AuAsO4 [C2/c], holes by r²SCAN with spin–orbit coupling → thermoelectric power (TEP) at 600 K with doping of 1e+18 per cubic centimetre 800 μV K⁻¹, thermoelectric power (TEP) at 600 K with doping of 1e+19 per cubic centimetre 601 μV K⁻¹, thermoelectric power (TEP) at 600 K with doping of 1e+20 per cubic centimetre 404 μV K⁻¹, thermoelectric power (TEP) at 600 K with doping of 1e+21 per cubic centimetre 208 μV K⁻¹